Computed values

With PBEsol, we obtain for the Fe<sub>Cu</sub> defect (site 1 of 2) in hexagonal TiCu<sub>2</sub> [P6<sub>3</sub>/mmc] (1 in every 24 substituted) (remark: doubtful) an energy of substitution of 0.1 eV.